Computed values

When beta-magnesium silicide is calculated with LDA, the unit cell volume is 246.3 Å³, the number of atoms in the cell is 12 and the volume per atom is 20.53 Å³.

When Cs4Ca3H10 in I4/mmm is calculated with r²SCAN, the volume of the conventional unit cell (34 atoms) is 717.4 Å³.

When GaSiAs in Imm2 is calculated with r²SCAN, the cell volume (36 atoms) is 786.6 Å³.

When double perovskite Cs2AgSbCl6 in Fm-3m is calculated with PBE+D3, the conventional cell volume is 1254 Å³, the number of formula units Z is 4 and the volume per atom is 31.34 Å³.

We ran r²SCAN on B2 OsTi and found that its unit cell volume is 29.29 Å³ and its number of atoms in the cell is 2.

We ran GGA-PBEsol on InHg2Se in C2/m and found that its conventional cell volume is 437.6 Å³ and its number of atoms in the cell is 16.

When Be4ZnCdSe6 in P1 is calculated with OFR2, the unit cell volume is 233.7 Å³ and the number of formula units Z is 1.

We ran r²SCAN on YTaON2 in P1 and found that its unit cell volume is 494.4 Å³, its number of atoms in the cell is 40 and its volume per atom is 12.36 Å³.

We ran LDA on zirconium diselenide in Fm-3m and found that its unit cell volume is 270.1 Å³ and its number of atoms in the cell is 12.

We ran revPBE+D3 on iridarsenite (IrAs2) in P21/c and found that its unit cell volume is 206.4 Å³, its number of atoms in the cell is 12 and its volume per atom is 17.20 Å³.

When Nb in Im-3m is calculated with GGA-PBE, the cell volume (2 atoms) is 36.62 Å³ and the volume per atom is 18.31 Å³.

When MoTa2HfC4 in R3m is calculated with GGA-PBEsol, the cell volume V (hexagonal axes, Z = 3) is 264.5 Å³.

When SnZrSr2O6 in P4/mmm is calculated with MACE-MPA-0 (machine-learned potential), the cell volume (Z = 1) is 143.2 Å³ and the volume per atom is 14.32 Å³.

We ran PET-MAD-S 1.6 (machine-learned potential) on LaCaCsI6 in P312 and found that its volume of the unit cell is 488.7 Å³ and its number of atoms in the cell is 9.

When CoPt2Mo in Cmcm is calculated with MACE-MPA-0 (machine-learned potential), the unit cell volume is 226.4 Å³ and the number of atoms in the cell is 16.

When TiIn2BaF8 in P2/m is calculated with r2SCAN+U, the unit cell volume (12 atoms) is 220.6 Å³.